DFT results

rubidium tetrafluoroborate [F-43m] by DFT-r2SCAN -> centre of the filled Rb p states -6.33 eV